Calculated properties

According to r2SCAN, ScTaNb4 (No. 2) has a G of 33.4 GPa, an elastic modulus (E) of 92.8 GPa, a Poisson ratio of 0.39, a density of 8.79 g/cm^3, a bulk modulus of elasticity of 141 GPa and a universal elastic anisotropy index of 1.1.
At the r2SCAN+rVV10 with HSE06 band edges level, In incorporated on the Cd sublattice (InCd) in ordered CdSn0.5Si0.5As2 (No. 82) (2a site (0, 0, 0), most favorable growth conditions for the defect) shows an E_f(q = +1, E_F = E_VBM) of -0.48 eV and an E_f(q = 0, E_F = E_VBM) of 0.43 eV.
At the HSE06+D3(BJ) level, YHCl2 (No. 194) (uniaxial [1-100] strain of +0.5%) shows a calculated minimum direct energy gap of 5.320 eV, a hole conductivity effective mass (directional harmonic mean) of 1.455 m_e, a strain energy per atom of 0.166 meV atom⁻¹ and an applied uniaxial stress (σ > 0 for tension) of 0.561 GPa.
At the r2SCAN+rVV10 level, Cs4TlI5 (No. 79) shows a cell volume per atom of 53.5 A^3/atom.
At the r2SCAN level, Mn3Ni (No. 194) shows a density of 7.16 g/cm^3, a formation energy ΔE_cp relative to the most competing phases of 23 meV atom⁻¹, a cohesive energy E_c of 3.71 eV/atom and a D(E_F) of 0.43 per eV per atom.
According to r2SCAN+U, Mn2FeMoO6 (No. 1) has an opposite-spin valence band edge below the VBM of 0.47 eV and a spin splitting between the conduction band edges of 0.87 eV.
According to r2SCAN, Sr2Cu3Au (No. 69) has a heat of formation of -0.26 eV/atom.
According to r2SCAN, SrRhCuSb2 (No. 129) has an imaginary part of the interband dielectric function at 0.5 eV of 50, an imaginary part of the interband dielectric function at 0.75 eV of 32, an imaginary part of the interband dielectric function at 1 eV of 24, an imaginary part of the interband dielectric function at 1.25 eV of 13, an imaginary part of the interband dielectric function at 1.5 eV of 12 and an imaginary part of the interband dielectric function at 2 eV of 7.3.
According to r2SCAN, Al2HfO5 (No. 10) has a density of 5.80 g/cm^3, a formation energy ΔE_cp relative to the most competing phases of 81 meV atom⁻¹ and a cohesive energy E_c of 6.88 eV/atom.
According to r2SCAN, ordered Sr1.5Ca1.5Au2 (No. 38) has a (ρλ)_max (worst transport axis) of 26.9 ×10⁻¹⁶ Ω m².
According to r2SCAN, Ag3Ge5P6 (No. 217) (remark: signs depend on the cell's orientation) has an ionic part of the EO coefficient r41 of 0.25 pm/V.
According to r2SCAN, Y2Cu2Au (No. 12) has a width of the photon-energy range with hyperbolic dispersion of 0.00 eV and an interband ε_2 averaged over 800–2500 nm of 45.
According to r2SCAN, Zn7Ga (No. 225) has a 3d-projected local density of states at the Fermi level per eV per zinc atom of 0.010, a 4s-projected local density of states at the Fermi level per eV per gallium atom of 0.089 and a 4p-projected local density of states at the Fermi level per eV per gallium atom of 0.38.
According to r2SCAN+rVV10, RbK2Tl3I6 (No. 12) has an absolute value of the nuclear quadrupole coupling constant of potassium of 0.277 MHz and a highest zero-field quadrupole resonance frequency of the K nuclei of 0.139 MHz.
According to r2SCAN, the Th6Mg23(111) surface (No. 225) (outermost layer 3 Mg, subsurface 3 Th) has an electron work function of 3.62 eV.
According to r2SCAN, LaPtAlO6 (No. 149) (temp. 600 K) has an a-axis lattice thermal conductivity of a single 100 nm grain of 1.9 W m⁻¹ K⁻¹, a κ_L ∥ b (within one 100 nm grain) of 1.9 W m⁻¹ K⁻¹ and a κ_L along c in a single 100 nm grain of 1.7 W m⁻¹ K⁻¹.
According to r2SCAN, GaZr3N2 (No. 194) has a G of 114 GPa and an elastic modulus (E) of 282 GPa.
According to r2SCAN, BaAg2Ga5 (Immm) has a C44 of 18.7 GPa, a C55 of 14.2 GPa and a C66 of 36.5 GPa.
According to r2SCAN, LaHfNi2 (P4/mmm) has a mean net atomic charge of La from Bader analysis of 1.05 e, a mean net atomic charge of Hf from Bader analysis of 1.46 e and a mean net atomic charge of Ni from Bader analysis of -1.25 e.
According to MACE-MPA-0+D3(BJ) (machine-learned potential), a neutral vacancy on the Si sublattice (VSi) (site 5 of 5) in Ti3Si5C8 (No. 6) (32-atom cell, chemical potentials of the pure elements) (remark: doubtful: the cell, or its vacuum, may be too small for this result) has a ΔE_f of 5.57 eV.
At the TM level, Ti6HfAl (No. 187) shows a near-Fermi-level density of states (DOS, window half-width ≈ 0.2 eV) of 0.874 states/eV per atom.
According to r2SCAN+rVV10, CaLaCuTeS2 (No. 63) has a NN Cu–S separation of 2.31 angstrom, a NN Cu–Te separation of 2.63 angstrom, a NN La–S separation of 2.87 angstrom and a NN Ca–S separation of 2.91 angstrom.
According to PET-MAD-S 1.6 (machine-learned potential), ScTi2N3 (No. 71) (remark: without LO-TO splitting) has a highest optical phonon frequency at Γ of 587 cm-1.
At the r2SCAN level, PuRuAsH2 (Cmcm) shows a (ρλ)_max (worst transport axis) of 55.2 ×10⁻¹⁶ Ω m² and a spin polarization P of the electric current of -45 %.
According to r2SCAN with HSE06 band edges, a vacancy on the Si sublattice (VSi) in BaSnSi3O9 (No. 188) has a PL FWHM (300 K, hole capture, initial charge -2) of 0.69 eV.
At the r2SCAN level, Cu2ZnGaS4 (No. 121) shows a cell volume per atom of 18.5 A^3/atom.
At the r2SCAN level, Ce4Rh12Si (No. 229) shows an unscreened Drude plasma frequency ħω_p of 3.70 eV, a lowest plasmon excitation energy of 11.57 eV, a solar absorptance at zero transmittance of 41 %, a T_lum (film thickness 10 nm) of 19 % and an interband ε_2 averaged over 800–2500 nm of 41.
According to r2SCAN+rVV10, Ce4Sb3 (No. 220) has a density of states at the Fermi level with spin-orbit coupling of 0.43 per eV per atom.
According to r2SCAN with HSE06 band edges, In on Ca's site in CaIn2F8 (C2/m) has a ZPL (h⁺ capture at q = 0) of 6.04 eV, a relaxation energy for hole capture in charge state 0 of 1.22 eV, a mean phonon energy ħω for hole capture at q = 0 of 55 meV, a lower bound on the HR factor for hole capture at charge 0 of 22.4, a classical barrier for nonradiative hole capture in charge state 0 of 4.75 eV and a luminescence band maximum for radiative capture of a hole by the defect with charge 0 of 4.82 eV.
At the DD-RSH-CAM level, Zr incorporated on the Y sublattice (ZrY) in 2H delafossite YCuO2 shows a trap level E_t − E_v (+/-) of 3.75 eV and a trap depth E_c − E_t (+/-) of 1.26 eV.
At the r2SCAN+rVV10 level, the (100) surface of CoPSe (P21/c) (16.6 Å film) shows a surface electron affinity of 4.71 eV.
At the r2SCAN with HSE06 band edges level, crystalline WAlN2/a-HfO2, with 7 interfacial O atoms per nm² (remark: a learned potential made the glass; doubtful) shows a barrier height Φ_Bp of 3.215 eV.